Formula  Symmetry  Functional  Result
CdMoSbO6  P42nm  r2SCAN+U  unit cell volume (Z = 2) 218.7 Å³
Sr6SnPbNF  F-43m  B3LYP  unit cell volume (Z = 4) 1183 Å³
Mn6TeO12  R-3  r²SCAN  unit cell volume (hexagonal axes) 587.7 Å³; number of atoms in the cell 57
gamma-Si3N4  Fd-3m  MACE-MPA-0 (machine-learned potential)  unit cell volume 476.9 Å³; number of atoms in the cell 56; volume per atom 8.516 Å³
In3AlAs4  Amm2  MS-PBEl  unit cell volume 439.0 Å³; number of formula units Z 2
GdThO2N  P-3m1  r2SCAN+rVV10  unit cell volume 151.0 Å³; number of atoms in the cell 10
NbN  Pm-3m  GGA-PBEsol  unit cell volume (6 atoms) 75.08 Å³
As2GaAl2N5  R3m  PET-OMAD-S (machine-learned potential)  unit cell volume (hexagonal axes, Z = 3) 379.9 Å³
Cs2SnSb2S6  P-3  r2SCAN+rVV10  unit cell volume 330.7 Å³; number of formula units Z 1; volume per atom 30.06 Å³
ordered Hf0.5Zr0.5O2  P21/m  GGA-PBEsol  unit cell volume (12 atoms) 131.9 Å³; volume per atom 10.99 Å³
ordered Ge0.5Si0.5O2  I41/amd  GGA-PBEsol  unit cell volume 222.8 Å³; number of atoms in the cell 24; volume per atom 9.285 Å³
YTiN  P-3  r²SCAN  unit cell volume 1200 Å³; number of formula units Z 24